Calculated properties

## Bi2MgO6 (magnesium bismuthate) [P4_2/mnm], free holes
HSE06 with spin–orbit coupling results
Seebeck coefficient (1e+18 cm⁻³ doping, 900 K): 654 μV K⁻¹
Seebeck coefficient (1e+19 cm⁻³ doping, 900 K): 517 μV K⁻¹
Seebeck coefficient (1e+20 cm⁻³ doping, 900 K): 322 μV K⁻¹
Seebeck coefficient (1e+21 cm⁻³ doping, 900 K): 151 μV K⁻¹

## Mg8Pd2Ag [C2/m]
DFT (r2SCAN) results
elastic constant C46: 14.0 GPa

## Cs1 H5 O6 P2 [C2/c], n-type carriers
HSE06 with spin–orbit coupling results
Seebeck coefficient (1e+18 cm⁻³ doping, 900 K): -719 μV K⁻¹
Seebeck coefficient (1e+19 cm⁻³ doping, 900 K): -520 μV K⁻¹
Seebeck coefficient (1e+20 cm⁻³ doping, 900 K): -323 μV K⁻¹
Seebeck coefficient (1e+21 cm⁻³ doping, 900 K): -132 μV K⁻¹

## O6 Pb2 Sb1 Tm1 [C2/m]
r2SCAN shifted to the HSE06 gap results
refractive index at 589 nm at 52° to the c axis: 2.33
refractive index along the b axis at 589 nm: 2.33
refractive index at 589 nm in a direction 17° from the a axis: 2.34

## Ba4Sc3O10 [I4/mmm]
DFT (r2SCAN) results
V/N: 15.4 Å3/atom

## Sr2Ni2Ga3 [C2/m]
DFT (r2SCAN) results
elastic constant C11: 107 GPa
elastic constant C12: 40.8 GPa
elastic constant C13: 25.8 GPa
elastic constant C22: 136 GPa
elastic constant C23: 57.1 GPa
elastic constant C33: 129 GPa

## C11H9ClO4 [P2_1]
r2SCAN+rVV10 results
enthalpy of formation: -0.28 eV per atom

## Cs1 Cu1 S4 Sm2 [Cmcm]
r2SCAN+rVV10 results
m_e*: 0.62 m_0

## monoclinic Y2SiO5(20-1)/trigonal Tm2O2S(0001)
r2SCAN+rVV10 results
interface separation energy: 1.42 J/m²
shortest distance across the interface: 2.20 Å
interface dipole potential step ΔV: -0.329 eV

## Au1 C2 S1 V4 [P-6m2], (11-20) face, 6.0 Å film
r2SCAN+D3(BJ)-ATM results
WF: 4.31 eV

## Al1 In4 P1 Sb4 [R3m], on the lattice of Ga4AlPSb4
hybrid DFT (HSE06) results
remark: doubtful
calculated lowest direct bandgap: 0.287 eV

## Gd2Ir2Be [Immm]
DFT (r2SCAN) results
(ρλ)_max (worst transport axis): 24.8 ×10⁻¹⁶ Ω m²
degree of transport spin polarisation: -28 %

## SrGa2O4 (strontium gallate) [Ama2]
DFT (r2SCAN) results
maximum clamped-ion Pockels coefficient: 0.57 pm/V

## PbTi3N2 [P63/mmc], (0001) surface
DFT (r2SCAN) results
WF: 4.81 eV

## Ba2Cu3GaSn4 [P-4m2]
DFT (r2SCAN) results
reflectance at a wavelength of 450 nm: 48 %
reflectance at a wavelength of 550 nm: 50 %
reflectance at a wavelength of 633 nm: 50 %
reflectance at a wavelength of 650 nm: 50 %

## Al2 Ir1 Ni3 Ru6 [P3m1]
AM05 results
near-Fermi-level density of states (DOS, window half-width ≈ 0.4 eV): 1.256 states/eV per atom

## P2 Sc6 Se1 Te3 [C2/m]
DFT (r2SCAN) results
Sc 3d PDOS per atom integrated over occupied states: 1.9
band center ε_3d − E_F of occupied Sc states: -2.95 eV
P 3p PDOS per atom integrated over occupied states: 4.1
band center ε_3p − E_F of occupied P states: -3.69 eV
Te 5s PDOS per atom integrated over occupied states: 1.7
band center ε_5s − E_F of occupied Te states: -12.38 eV

## Ruddlesden-Popper strontium orthostannate [I4/mmm], (001) face, outermost layer O, subsurface Sr, from the bulk band edges
hybrid DFT (HSE06) results
surface ionization energy: 5.33 eV

## As1 Se2 [C2/m], free-standing 2D crystal, 3 layers
DFT-LDA results
conduction band minimum below the vacuum level: 4.39 eV

## As4 Be1 Ge2 Zn1 [I-42m], interstitial H atom (H_i), in the growth that favours it most
r2SCAN with HSE06 band edges results
formation energy ΔE_f with the Fermi level at the center of the bandgap: 1.56 eV

## B2 Ru1 W2 [Immm]
DFT (r2SCAN) results
DOS at E_F with SOC: 0.36 per eV per atom
cohesive energy E_c including the spin-orbit interaction: 7.03 eV per atom

## MoN [P63/mmc], +0.5% uniaxial strain along [0001]
rev-vdW-DF2 results
near-Fermi-level density of states (DOS, window half-width ≈ 0.2 eV): 0.387 states/eV per atom
E_strained − E_unstrained: 0.453 meV per atom
applied uniaxial stress (σ > 0 for tension): 3.228 GPa

## KMgBN2 [I-4m2]
GW (G₀W₀@r2SCAN) results
calculated band gap: 2.83 eV

## Au4 Hg1 Mg1 O8 [P2/c]
DFT (r2SCAN) results
rigidity modulus: 43 GPa
Young's modulus of elasticity: 114 GPa